Simulation summary

BaPd4In4 (I4/m) by r2SCAN meta-GGA => interband part of Im ε(ω) at a photon energy of 0.5 eV 67, interband part of Im ε(ω) at a photon energy of 0.75 eV 44, interband part of Im ε(ω) at a photon energy of 1 eV 22, interband part of Im ε(ω) at a photon energy of 1.25 eV 12, interband part of Im ε(ω) at a photon energy of 1.5 eV 11, interband part of Im ε(ω) at a photon energy of 2 eV 7.9
PbSe2 (I4/mcm) by DFT-LDA (remark: without LO-TO splitting) => highest phonon wavenumber at q = 0 (without LO–TO splitting) 259 cm⁻¹
ordered ZnGe0.5Si0.5As2 (I-4) by r2SCAN meta-GGA => dimensionless Fröhlich coupling strength for electrons 0.085, electron polaron stabilization energy 2.9 meV, polaronic electron mass 0.18 m_0, Fröhlich α (holes) 0.106, E_bind of the hole polaron 3.6 meV, mean LO phonon frequency ω_LO 34 meV
CsReH2Br8 (C2/m) by r2SCAN+rVV10 => magnitude of the Re quadrupole coupling constant 396 MHz, highest pure quadrupole resonance frequency of rhenium 105 MHz, principal EFG component V_zz at the H site 1.43 ×10²¹ V/m², EFG asymmetry parameter η at the H site 0.01, magnitude of the H quadrupole coupling constant 0.099 MHz, highest pure quadrupole resonance frequency of hydrogen 0.074 MHz
Al8As7N (F-43m) by HSE06 hybrid DFT => calculated band gap with SOC 0.27 eV
ZnSnP2 (R-3m) by r2SCAN+rVV10 => ΔE_f -0.18 eV per atom; vs expt.: ZnSnP2 (I-42d): formation enthalpy = -86.6 kJ/mol
Mg3Al2 (P4132) by r2SCAN meta-GGA => free-carrier plasma energy without interband screening 5.22 eV, lowest plasmon excitation energy 13.09 eV, −Re(ε)/Im(ε) at a wavelength of 633 nm 1.4, solar energy absorption of an opaque layer 16 %, light transmittance τ_v of a 10 nm layer 14 %, mean interband ε″ (800–2500 nm) 91
Bi3Al5O12 (Ia-3d), chromium incorporated on the aluminum sublattice (Cr_Al), site 24d at 0.38 0 0.25, in the growth that favours it most by r2SCAN with HSE06 band edges (remark: further charges may be stable) => formation energy E_f of the defect with charge -3 for a Fermi level at the top of the valence band 12.07 eV
C12H8Ag2N4 (C2/c) by r2SCAN+rVV10 => energy above hull (E_hull) 222 meV/atom, cohesive energy 5.19 eV per atom, mass per unit volume 2.70 g/cm³
cuprite Cu2O, nickel diffusing interstitially, singly positive, unpaired electrons: 1 by RPA+ on HSE06's orbitals (remark: this method missed its lab check) => E_m (3D) 0.30 eV
Cs3Re2OCl10 (I4/mmm) by r2SCAN+rVV10 => ΔE_f -1.62 eV per atom
La2In5Ge (Pbam) by r2SCAN meta-GGA => ρλ along the worst axis 18.7 ×10⁻¹⁶ Ω m²
NaNi4Cd8 (I4/mmm) by r2SCAN meta-GGA => B_0 83 GPa
FeNi4 (Immm), -1.5% biaxial strain in the (100) plane by DFT (PBEsol) => average volume per atom 10.3 Å^3/atom
Ba2ZnV2O8 (P21/c) by r2SCAN meta-GGA => average partial charge on barium by Bader partitioning 1.66 e, average partial charge on zinc by Bader partitioning 1.33 e, average partial charge on vanadium by Bader partitioning 2.23 e, average partial charge on oxygen by Bader partitioning -1.14 e
TmCuAsO (P4/nmm) by r2SCAN meta-GGA => lowest plasma energy E_p over electric-field directions 2.03 eV, intermediate-to-maximum principal plasma frequency ratio 1, solar absorption efficiency of a flat surface 56 %, −Re(ε)/Im(ε) at a wavelength of 555 nm 0.00, R(555 nm) 15 %